First-principles data

Task: estimate the r2SCAN+rVV10 result for PbF2 in P-62m.
Answer: magnetic moment 0.00 μB per formula unit

Task: estimate the BEEF-vdW result for CePdIn4 in Cmcm (remark: other calculations of this phase find no net moment).
Answer: magnetic moment 1.08 μB per formula unit

Task: estimate the GGA-PBEsol result for ZrCoPtZn in F-43m (remark: other calculations of this phase find no net moment).
Answer: magnetic moment 0.97 μB per formula unit

Q: What does r²SCAN give for beta-Ga2O3 in C2/m?
A: The magnetic moment is 0.00 μB per formula unit.

Task: estimate the r²SCAN result for Al3C2 in P-3.
Answer: magnetic moment 0.00 μB per formula unit

Q: What does HSE give for CrRu2Pb in R-3m?
A: The magnetic moment is 0.00 μB per formula unit.

Q: What does r²SCAN give for Ca2NiFeN2 in Pmmm?
A: The magnetic moment is 0.00 μB per formula unit.

Task: estimate the r²SCAN result for ReAl15C8 in P3m1 (remark: the magnetic order is undecided).
Answer: magnetic moment 0.89 μB per formula unit

Task: estimate the r2SCAN+U result for Li2VO3 in C2/m.
Answer: magnetic moment 0.00 μB per formula unit

Q: What does DFT-LDA give for HfZrVTe6 in P3m1 (remark: another spin order may be lower)?
A: The magnetic moment is 1.10 μB per formula unit.

Task: estimate the r2SCAN+rVV10 result for Mg2C in Fm-3m.
Answer: magnetic moment 0.00 μB per formula unit

Task: estimate the r²SCAN result for LiGeAsTe in Pca21.
Answer: magnetic moment 0.00 μB per formula unit

Q: What does r²SCAN give for La3Si6N11 in P4bm?
A: The magnetic moment is 0.00 μB per formula unit.

Q: What does N12 give for MnFeCu2Te4 in P-42m (remark: not the ground state)?
A: The magnetic moment is 4.51 μB per formula unit.

Task: estimate the r²SCAN result for MnRh4Zn2Ge in P4/mmm.
Answer: magnetic moment 0.00 μB per formula unit

Q: What does r2SCAN+rVV10 give for KCu3S3 in C2/m?
A: The magnetic moment is 0.00 μB per formula unit.

Task: estimate the r²SCAN result for ScFeH3 in Pm-3m.
Answer: magnetic moment 0.00 μB per formula unit

Q: What does r²SCAN give for Ce2Au2O2TeS in Imma (remark: another spin order may be lower)?
A: The magnetic moment is 0.97 μB per formula unit.

Q: What does r2SCAN+rVV10 give for In4SeS4 in C2/m?
A: The magnetic moment is 0.00 μB per formula unit.

Q: What does r²SCAN give for Ba4In3 in R-3m?
A: The magnetic moment is 0.99 μB per formula unit.

Task: estimate the HSE06+D3(BJ) result for Cu2MoCl6 in R-3 (remark: another spin order may be lower).
Answer: magnetic moment 2.00 μB per formula unit

Task: estimate the LDA+U result for Gd3Rb2TlS6 in C2/m (remark: another spin order may be lower).
Answer: magnetic moment 21.0 μB per formula unit

Task: estimate the r2SCAN+rVV10 result for NaLaRhH6 in F-43m.
Answer: magnetic moment 0.00 μB per formula unit

Task: estimate the r²SCAN result for TiCrIrAl in F-43m.
Answer: magnetic moment 2.0 μB per formula unit

Q: What does r²SCAN give for NaBrCl4 in I4/mcm?
A: The magnetic moment is 0.00 μB per formula unit.

Q: What does r²SCAN give for Sc2Co2In in Immm?
A: The magnetic moment is 0.00 μB per formula unit.

Q: What does HSEsol give for BiSbClF7 in P-1?
A: The magnetic moment is 0.00 μB per formula unit.

Task: estimate the r²SCAN result for RaMn2P2 in I4/mmm.
Answer: magnetic moment 0.00 μB per formula unit

Task: estimate the r²SCAN result for NaZn2InSe4 in I-4.
Answer: magnetic moment 0.00 μB per formula unit

Task: estimate the GGA-PBE result for Pb2RuNbO6 in P4/mmm (remark: another spin order may be lower).
Answer: magnetic moment 1.09 μB per formula unit

Task: estimate the r²SCAN result for HgCd2S3 in Cmc21.
Answer: magnetic moment 0.00 μB per formula unit

Q: What does r²SCAN give for MnNi4Pt in Amm2?
A: The magnetic moment is 6.91 μB per formula unit.